DFT results

formula; space group; functional; calculated band gap Eg [eV]
Co2VNbGe2; Pm, monoclinic; HSE; 1.52
Au2LuTlBr6; P1, triclinic; HSEsol; 3.65